| Compound | Symmetry | Method | Result |
|---|---|---|---|
| rhombohedral SnGeN2 | R3m | DFT-PBE | cell volume V (hexagonal axes) 214.9 Å³; number of formula units Z 3 |
| monoclinic Bi3InSTe5 | Cm | BEEF-vdW | cell volume V (Z = 2) 744.2 Å³; volume per atom 37.21 Å³ |
| Nb2VMo | P4/mmm | DFT-r2SCAN | cell volume V (4 atoms) 64.75 Å³ |
| CsHS | I4/m | DFT-HSE06 | cell volume V (24 atoms) 645.7 Å³ |